First-principles data

In1 La1 Te2 (space group Amm2, orthorhombic) by r2SCAN+rVV10 and r2SCAN (remark: signs depend on the cell's orientation) -> piezoelectric strain coefficient (d15) -38.1 pC/N, piezoelectric strain coefficient (d24) -13.3 pC/N, piezoelectric strain coefficient (d31) -4.3 pC/N, piezoelectric strain coefficient (d32) -0.9 pC/N, piezoelectric strain coefficient (d33) 7.8 pC/N
ordered Hf0.5Zr0.5O2 (space group I41md, tetragonal) by DFT (r2SCAN) (remark: signs depend on the cell's orientation) -> piezoelectric strain coefficient (d15) 0.1 pC/N, piezoelectric strain coefficient (d31) 0.0 pC/N, piezoelectric strain coefficient (d33) 0.0 pC/N
Co1 Ge1 V1 (space group F-43m, cubic) by DFT (r2SCAN) (remark: signs depend on the cell's orientation) -> piezoelectric strain coefficient (d14) -16.2 pC/N
ordered In0.25Ga0.75N (space group Cm, monoclinic) by DFT (r2SCAN) (remark: signs depend on the cell's orientation) -> piezoelectric strain coefficient (d31) 2.6 pC/N, piezoelectric strain coefficient (d32) -1.8 pC/N, piezoelectric strain coefficient (d33) -0.7 pC/N, piezoelectric strain coefficient (d35) -1.3 pC/N
ZrV3O9 (space group Cc) by r2SCAN+U and HSE06 (remark: signs depend on the cell's orientation) -> piezoelectric strain coefficient (d11) -3.1 pC/N, piezoelectric strain coefficient (d12) -1.6 pC/N, piezoelectric strain coefficient (d13) 0.3 pC/N, piezoelectric strain coefficient (d15) -3.1 pC/N, piezoelectric strain coefficient (d24) -0.1 pC/N, piezoelectric strain coefficient (d26) 2.3 pC/N
Al1 Ga1 O6 Te1 (space group P42nm, tetragonal) by DFT (r2SCAN) (remark: signs depend on the cell's orientation) -> piezoelectric strain coefficient (d15) 0.2 pC/N, piezoelectric strain coefficient (d31) 0.0 pC/N, piezoelectric strain coefficient (d33) 0.0 pC/N
As1 Ba2 Mg1 P1 (space group Cmc21, orthorhombic) by r2SCAN+rVV10 and r2SCAN (remark: signs depend on the cell's orientation) -> piezoelectric strain coefficient (d15) -0.5 pC/N, piezoelectric strain coefficient (d24) -18.3 pC/N, piezoelectric strain coefficient (d31) 0.8 pC/N, piezoelectric strain coefficient (d32) -9.8 pC/N, piezoelectric strain coefficient (d33) 9.2 pC/N
ordered In0.75Al0.25P (space group P-43m, cubic) by DFT (r2SCAN) (remark: signs depend on the cell's orientation) -> piezoelectric strain coefficient (d14) 0.3 pC/N
Cu3PS4 (space group I-42m) by DFT (r2SCAN) (remark: signs depend on the cell's orientation) -> piezoelectric strain coefficient (d14) -3.1 pC/N, piezoelectric strain coefficient (d36) -2.4 pC/N
Y2Ag2Te3S (space group Cm) by r2SCAN+rVV10 and r2SCAN (remark: signs depend on the cell's orientation) -> piezoelectric strain coefficient (d31) 3.9 pC/N, piezoelectric strain coefficient (d32) -5.3 pC/N, piezoelectric strain coefficient (d33) -0.3 pC/N, piezoelectric strain coefficient (d35) -2.7 pC/N
Ge1 N2 Sr1 (space group I-42d, tetragonal) by DFT (r2SCAN) (remark: signs depend on the cell's orientation) -> piezoelectric strain coefficient (d14) 6.1 pC/N, piezoelectric strain coefficient (d36) 51.3 pC/N
NiAsO3 (space group P1) by r2SCAN+U and HSE06 (remark: signs depend on the cell's orientation) -> piezoelectric strain coefficient (d11) -1.7 pC/N, piezoelectric strain coefficient (d12) 4.3 pC/N, piezoelectric strain coefficient (d13) 1.1 pC/N, piezoelectric strain coefficient (d14) 1.2 pC/N, piezoelectric strain coefficient (d15) -3.1 pC/N, piezoelectric strain coefficient (d16) -1.1 pC/N